First-principles data

cubic Mn1 Mo1 Ti1 V1 in F-43m by r²SCAN -> ΔE_hull 70 meV per atom, cohesive energy 4.65 eV per atom, total density of states (TDOS) at E_F 0.94 per eV per atom, γ_band 8.84 mJ/(mol K²), volumetric mass density 7.19 g/cm3
defect chalcopyrite cadmium thiogallate (CdGa2S4) by r²SCAN -> vibrational entropy at 50 K 26.6 J/(mol K), vibrational entropy at 100 K 72.1 J/(mol K), vibrational entropy at 200 K 151.9 J/(mol K), vibrational entropy at 298 K 211.4 J/(mol K), vibrational entropy at 600 K 326.2 J/(mol K), vibrational entropy at 1000 K 413.7 J/(mol K); vs experiment: standard entropy = 226.1 J/(mol K) (298 K, heat capacity integration)
amorphous Ti56Ta18Si14Zr12 by r²SCAN (remark: a learned potential made the glass; some cells are partly ordered) -> phonon entropy at 300 K 3.84 k_B per atom, zero-point energy (ZPE) 34.8 meV per atom
hexagonal Cs3 H9 Ir2 in P63/mmc by r²SCAN -> vibrational entropy at 50 K 80 J/(mol K), vibrational entropy at 100 K 154 J/(mol K), vibrational entropy at 200 K 244 J/(mol K), vibrational entropy at 298 K 309 J/(mol K), vibrational entropy at 600 K 463 J/(mol K), vibrational entropy at 1000 K 608 J/(mol K)
orthorhombic Ga2 Ge1 O5 in Pnnm by r²SCAN, harmonic -> upper edge divided by lower edge of the lowest-frequency gap in the r2SCAN phonon spectrum (set to 1 without a gap) 1.04, r2SCAN ZPE 75.5 meV per atom, r2SCAN phonon entropy S_ph(298 K) 140.8 J/(mol K)
orthorhombic Ga2 In1 La3 Rh2 in Amm2 by PBEsol+DMFT -> electronic heat capacity coefficient 14.192 mJ/(mol K²)
monoclinic Mg5 Zr7 in Cm by r²SCAN -> ΔE_hull 60 meV per atom, cohesive energy 3.99 eV per atom, total density of states (TDOS) at E_F 0.72 per eV per atom, γ_band 20.4 mJ/(mol K²), volumetric mass density 4.60 g/cm3
melt-quenched amorphous yttrium silicon aluminum oxynitride (Si/(Y+Si+Al) = 0.33, Al/(Y+Si+Al) = 0.3, N/(N+O) = 0.15) by r²SCAN+rVV10 (remark: a learned potential made the glass) -> phonon entropy at 300 K 1.95 k_B per atom, zero-point energy (ZPE) 85.5 meV per atom
Hf4Ru7As6 in Im-3m by r²SCAN -> ΔE_hull 0.0 meV per atom, cohesive energy 5.81 eV per atom, total density of states (TDOS) at E_F 0.47 per eV per atom, γ_band 18.7 mJ/(mol K²), volumetric mass density 11.68 g/cm3, formation energy with SOC -0.710 eV per atom
tetragonal Rh2 Ru1 in I4/mmm by r²SCAN -> ΔE_hull 9 meV per atom, cohesive energy 5.72 eV per atom, total density of states (TDOS) at E_F 0.93 per eV per atom, γ_band 6.57 mJ/(mol K²), volumetric mass density 12.45 g/cm3
tetragonal Au1 Bi2 Ce1 in P4/nmm by r²SCAN+rVV10 -> ΔE_hull 30 meV per atom, cohesive energy 3.98 eV per atom, total density of states (TDOS) at E_F 0.46 per eV per atom, γ_band 4.32 mJ/(mol K²), volumetric mass density 11.66 g/cm3, formation energy with SOC -0.644 eV per atom
TbCrTeO6 in P-31c by r²SCAN+U -> isochoric heat capacity C_V at T = 50 K 22.5 J/(mol K), isochoric heat capacity C_V at T = 100 K 60.3 J/(mol K), isochoric heat capacity C_V at T = 200 K 124.2 J/(mol K), isochoric heat capacity C_V at T = 298 K 162.9 J/(mol K), isochoric heat capacity C_V at T = 600 K 205.2 J/(mol K), isochoric heat capacity C_V at T = 1000 K 216.9 J/(mol K)
rhombohedral Al1 Co2 Cu2(10-11) surface in R-3m, 6.6 Å film by PBEsol+DMFT -> electronic heat capacity coefficient 41.045 mJ/(mol K²)
melt-quenched amorphous Ge0.381Sb0.0952Te0.5238 by r²SCAN+rVV10 (remark: a learned potential made the glass) -> phonon entropy at 300 K 5.63 k_B per atom, zero-point energy (ZPE) 19.8 meV per atom
rhombohedral Ag2 Cr3 Ni1 Se8 in R-3m by r²SCAN -> ΔE_hull 15 meV per atom, cohesive energy 3.48 eV per atom, total density of states (TDOS) at E_F 0.32 per eV per atom, γ_band 10.5 mJ/(mol K²), volumetric mass density 5.92 g/cm3
monoclinic Se4 Sn1 V1 in C2/m by PBEsol+DMFT -> electronic heat capacity coefficient 14.490 mJ/(mol K²)
rhombohedral C4 N3 O1 Zr8 in R-3m by r²SCAN -> ΔE_hull 10 meV per atom, cohesive energy 7.46 eV per atom, total density of states (TDOS) at E_F 0.22 per eV per atom, γ_band 8.5 mJ/(mol K²), volumetric mass density 6.89 g/cm3
monoclinic Ge1 Se2 Te3 Y6 in C2/m by r²SCAN+rVV10 -> ΔE_hull 3 meV per atom, cohesive energy 5.31 eV per atom, total density of states (TDOS) at E_F 0.38 per eV per atom, γ_band 10.7 mJ/(mol K²), volumetric mass density 5.96 g/cm3, formation energy with SOC -1.721 eV per atom
HfNi8 in I4/mmm by PBEsol+DMFT -> electronic heat capacity coefficient 65.367 mJ/(mol K²)
orthorhombic La1 Ni2 Zn10 in Fmmm by r²SCAN -> ΔE_hull 69 meV per atom, cohesive energy 2.39 eV per atom, total density of states (TDOS) at E_F 0.41 per eV per atom, γ_band 12.5 mJ/(mol K²), volumetric mass density 7.72 g/cm3
orthorhombic Ag1 Pd4 in Immm by PBEsol+DMFT -> electronic heat capacity coefficient 21.570 mJ/(mol K²)
orthorhombic Ba1 Ga5 Ir2 in Immm by r²SCAN -> ΔE_hull 0.0 meV per atom, cohesive energy 4.37 eV per atom, total density of states (TDOS) at E_F 0.37 per eV per atom, γ_band 7.04 mJ/(mol K²), volumetric mass density 8.78 g/cm3, formation energy with SOC -0.554 eV per atom
monoclinic Au8 Cu1 Ge2 in C2/m by r²SCAN -> ΔE_hull 98 meV per atom, cohesive energy 3.46 eV per atom, total density of states (TDOS) at E_F 0.31 per eV per atom, γ_band 7.9 mJ/(mol K²), volumetric mass density 15.38 g/cm3, formation energy with SOC 0.084 eV per atom
trigonal Ir2 Mg6 Rh1 in P-3m1 by r²SCAN -> ΔE_hull 22 meV per atom, cohesive energy 3.69 eV per atom, total density of states (TDOS) at E_F 0.31 per eV per atom, γ_band 6.66 mJ/(mol K²), volumetric mass density 7.15 g/cm3, formation energy with SOC -0.352 eV per atom
rhombohedral Ge1 Se3 Ti1 in R-3, at 3 GPa by PBEsol+DMFT -> electronic heat capacity coefficient 9.600 mJ/(mol K²)
Ra4Nb3VO12 in Im-3m by r²SCAN+U -> ΔE_hull 17 meV per atom, total density of states (TDOS) at E_F 0.17 per eV per atom, γ_band 8.2 mJ/(mol K²), volumetric mass density 8.33 g/cm3, formation energy with SOC -3.092 eV per atom
orthorhombic Ni2 Si1 Sr1 in Pmmn by PBEsol+DMFT -> electronic heat capacity coefficient 4.092 mJ/(mol K²)
tetragonal Co2 Ge3 Zr1 in I4/mmm, -3% biaxial strain in the (001) plane by PBEsol+DMFT -> electronic heat capacity coefficient 9.780 mJ/(mol K²)
cubic Cu1 Rh1 Sc2 in Fm-3m by r²SCAN -> ΔE_hull 17 meV per atom, cohesive energy 5.00 eV per atom, total density of states (TDOS) at E_F 0.60 per eV per atom, γ_band 5.72 mJ/(mol K²), volumetric mass density 6.34 g/cm3
In3AsSe3 in Pmn21 by r²SCAN+rVV10 -> isochoric heat capacity C_V at T = 50 K 72.8 J/(mol K), isochoric heat capacity C_V at T = 100 K 123.9 J/(mol K), isochoric heat capacity C_V at T = 200 K 158.2 J/(mol K), isochoric heat capacity C_V at T = 298 K 166.6 J/(mol K), isochoric heat capacity C_V at T = 600 K 172.9 J/(mol K), isochoric heat capacity C_V at T = 1000 K 173.6 J/(mol K)
tetragonal Hf2 Mo1 Sn1 in P4/mmm by r²SCAN -> ΔE_hull 30 meV per atom, cohesive energy 5.71 eV per atom, total density of states (TDOS) at E_F 0.38 per eV per atom, γ_band 3.64 mJ/(mol K²), volumetric mass density 12 g/cm3, formation energy with SOC -0.309 eV per atom
tetragonal Au5 Pt1 Zn8 in I-4 by r²SCAN -> ΔE_hull 82 meV per atom, cohesive energy 2.68 eV per atom, total density of states (TDOS) at E_F 0.29 per eV per atom, γ_band 9.5 mJ/(mol K²), volumetric mass density 12.44 g/cm3, formation energy with SOC -0.206 eV per atom